1. tetragonal CuCd2InS4 (I-42m, no. 121): PBEsol unit-cell volume 361.5 Å³, number of formula units Z 2
2. orthorhombic ZrGeTe4 (Cmc21, no. 36): HSE06+D3 conventional cell volume 654.2 Å³, number of atoms in the cell 24
3. tetragonal LaTi2B2 (I4/mmm, no. 139): LDA volume of the unit cell (10 atoms) 156.2 Å³
4. orthorhombic Sc3CoC4 (Immm, no. 71): PBEsol volume of the conventional unit cell (Z = 2) 172.7 Å³
5. cubic Rb3SeO4H (P-43m, no. 215): LDA cell volume V 182.6 Å³, number of atoms in the cell 9
6. tetragonal Rb2AuBr4 (P4/mmm, no. 123): PET-OMAD-S (machine-learned potential) cell volume 253.0 Å³, number of atoms in the cell 7
7. rhombohedral NaBiS2 (R-3m, no. 166): PBE conventional cell volume (hexagonal axes, Z = 3) 292.9 Å³, volume per atom 24.41 Å³
8. orthorhombic Y7Ni2Te2 (Imm2, no. 44): PBEsol volume of the conventional unit cell (Z = 2) 559.4 Å³
9. cubic InGaSb2 (F-43m, no. 216): PET-MAD-S 1.6 (machine-learned potential) unit cell volume 2049 Å³, number of atoms in the cell 64
10. trigonal SrMg2N2 (P-3m1, no. 164): r2SCAN unit cell volume 71.70 Å³, number of formula units Z 1
11. Mg2ZnCdHf2O8 (Imm2): r2SCAN volume of the unit cell 342.6 Å³, number of formula units Z 2, volume per atom 12.23 Å³
12. monoclinic Zr2WTiTe8 (C2/m, no. 12): rVV10 unit cell volume 694.5 Å³, number of atoms in the cell 24, volume per atom 28.94 Å³
13. tetragonal Pb2GeSi (P-4m2, no. 115): SevenNet-0 (machine-learned potential) volume of the unit cell 130.6 Å³, number of formula units Z 1
14. hexagonal Ca5Ir3S12 (P-62m, no. 189): MACE-MPA-0 (machine-learned potential) unit cell volume 416.9 Å³, number of atoms in the cell 20, volume per atom 20.84 Å³
15. YZrAl (P4/nmm): r²SCAN+SOC unit cell volume 149.9 Å³, number of formula units Z 2, volume per atom 24.98 Å³
16. triclinic K2TaI2Br4 (P-1, no. 2): r²SCAN+rVV10 volume of the conventional unit cell (Z = 1) 306.4 Å³
17. monoclinic Os4Li3Si3 (C2/m, no. 12): LDA cell volume V (20 atoms) 237.2 Å³
18. tetragonal Co2AlCu (P4mm, no. 99): LDA unit cell volume (Z = 1) 43.83 Å³
19. chalcopyrite CuGaSe2: r2SCAN unit cell volume (Z = 4) 349.1 Å³, volume per atom 21.82 Å³
20. beta-Ga2Se3: LDA cell volume V (Z = 4) 472.4 Å³
21. orthorhombic Ni2GeSi (Pmc21, no. 26): RPBE unit cell volume 107.1 Å³, number of atoms in the cell 8, volume per atom 13.39 Å³
22. orthorhombic CuInAsCl (I212121, no. 24): PET-OMat-S (machine-learned potential) volume of the conventional unit cell (Z = 4) 410.8 Å³, volume per atom 25.67 Å³
23. tetragonal AgBGeS4 (I-4, no. 82): vdW-DF2 conventional cell volume 308.4 Å³, number of formula units Z 2, volume per atom 22.03 Å³
24. cubic Sn (Pm-3m, no. 221): PET-OMAD-S (machine-learned potential) conventional cell volume 27.82 Å³, number of atoms in the cell 1, volume per atom 27.82 Å³
25. tetragonal FeNiN (P4/mmm, no. 123): PBEsol cell volume V (3 atoms) 27.87 Å³, volume per atom 9.290 Å³
26. tetragonal Tl2MnSiSe4 (I-42m, no. 121): r2SCAN (remark: not the ground state) volume of the conventional unit cell (16 atoms) 429.1 Å³
27. cubic HfS2 (Fd-3m, no. 227): PET-OMAD-S (machine-learned potential) conventional cell volume (Z = 16) 1061 Å³, volume per atom 22.10 Å³
28. tetragonal Na3Hg2In3Te8 (P-4, no. 81): r2SCAN unit-cell volume 601.9 Å³, number of atoms in the cell 16
29. cubic TaNb2 (Fd-3m, no. 227): AM05 unit cell volume (Z = 8) 433.3 Å³, volume per atom 18.05 Å³
30. CrSbSiO6 (P-31c): r²SCAN+U cell volume (18 atoms) 170.3 Å³
31. MgW4AlC2 (P-6m2): LDA unit cell volume (8 atoms) 105.9 Å³
32. monoclinic Cs2SnH2F4 (C2/m, no. 12): r²SCAN+rVV10 volume of the unit cell (Z = 2) 340.0 Å³